* Fe$_{2}$OCl$_{2}$ (Fddd, orthorhombic): r2SCAN+U average atomic basin volume of iron from Bader analysis 11.0 Å³, average atomic basin volume of oxygen from Bader analysis 13.2 Å³, average atomic basin volume of chlorine from Bader analysis 24.9 Å³
* SnSr$_{3}$S$_{4}$ (Pmm2, orthorhombic): r2SCAN+rVV10 average atomic basin volume of strontium from Bader analysis 18.7 Å³, average atomic basin volume of tin from Bader analysis 24.4 Å³, average atomic basin volume of sulfur from Bader analysis 33.3 Å³
* Ga$_{2}$CaSrSi$_{2}$ (P6$_{3}$/mmc, hexagonal): r2SCAN average atomic basin volume of strontium from Bader analysis 20.1 Å³, average atomic basin volume of calcium from Bader analysis 14.2 Å³, average atomic basin volume of gallium from Bader analysis 22.8 Å³, average atomic basin volume of silicon from Bader analysis 28.1 Å³
* PH$_{2}$F$_{3}$ (Cmc2$_{1}$, orthorhombic): r2SCAN+rVV10 average atomic basin volume of phosphorus from Bader analysis 4.1 Å³, average atomic basin volume of hydrogen from Bader analysis 8.2 Å³, average atomic basin volume of fluorine from Bader analysis 14.8 Å³
* AuAgSb$_{4}$ (P2/m, monoclinic): r2SCAN+rVV10 average atomic basin volume of silver from Bader analysis 20.9 Å³, average atomic basin volume of gold from Bader analysis 24.0 Å³, average atomic basin volume of antimony from Bader analysis 25.9 Å³
* CuAg$_{2}$RbBr$_{4}$ (Pmn2$_{1}$, orthorhombic): r2SCAN+rVV10 average atomic basin volume of rubidium from Bader analysis 27.4 Å³, average atomic basin volume of silver from Bader analysis 24.0 Å³, average atomic basin volume of copper from Bader analysis 15.3 Å³, average atomic basin volume of bromine from Bader analysis 33.3 Å³
* C$_{9}$H$_{12}$N$_{4}$O$_{3}$ (P$\bar{1}$, triclinic): r2SCAN+rVV10 average atomic basin volume of carbon from Bader analysis 8.5 Å³, average atomic basin volume of hydrogen from Bader analysis 4.4 Å³, average atomic basin volume of oxygen from Bader analysis 18.3 Å³, average atomic basin volume of nitrogen from Bader analysis 14.4 Å³
* W$_{3}$CeK$_{2}$O$_{12}$ (R$\bar{3}$m, rhombohedral): r2SCAN average atomic basin volume of potassium from Bader analysis 23.6 Å³, average atomic basin volume of cerium from Bader analysis 15.8 Å³, average atomic basin volume of tungsten from Bader analysis 8.6 Å³, average atomic basin volume of oxygen from Bader analysis 16.0 Å³
* PtPdRhNi (I$\bar{4}$m2, tetragonal): r2SCAN average atomic basin volume of nickel from Bader analysis 10.5 Å³, average atomic basin volume of rhodium from Bader analysis 14.2 Å³, average atomic basin volume of palladium from Bader analysis 14.1 Å³, average atomic basin volume of platinum from Bader analysis 16.6 Å³
* Ti5MnFe4 (P4/mmm): r2SCAN average atomic basin volume of titanium from Bader analysis 9.5 Å³, average atomic basin volume of manganese from Bader analysis 16.0 Å³, average atomic basin volume of iron from Bader analysis 16.1 Å³
* CaSeO$_{3}$ (P2$_{1}$/m, monoclinic): r2SCAN average atomic basin volume of calcium from Bader analysis 12.4 Å³, average atomic basin volume of selenium from Bader analysis 12.7 Å³, average atomic basin volume of oxygen from Bader analysis 14.6 Å³
* RhRuHfMg (F$\bar{4}$3m, cubic): r2SCAN average atomic basin volume of magnesium from Bader analysis 5.1 Å³, average atomic basin volume of hafnium from Bader analysis 13.1 Å³, average atomic basin volume of ruthenium from Bader analysis 22.6 Å³, average atomic basin volume of rhodium from Bader analysis 22.5 Å³